Calculated properties

When monoclinic Na₂LiBiMg₂O₆ (space group C2/m) is calculated with DFT (r2SCAN), the energy above hull is 13 meV/atom, the cohesive energy is 4.25 eV/atom, the density is 5.09 g/cm³ and the formation energy with spin-orbit coupling is -2.002 eV/atom.
We ran r2SCAN+U on orthorhombic Fe₅Ge₃O₁₂ (space group Fdd2) and found that its energy above hull is 29 meV/atom and its density is 5.11 g/cm³.
We ran r2SCAN+rVV10 on PbIn2UCl8 (space group P2/m) and found that its energy above hull is 96 meV/atom, its cohesive energy is 3.63 eV/atom, its density is 4.27 g/cm³ and its formation energy with spin-orbit coupling is -1.526 eV/atom.
When orthorhombic MnAs₃O₉ (space group C222₁) is calculated with r2SCAN+U, the energy above hull is 121 meV/atom and the density is 4.35 g/cm³.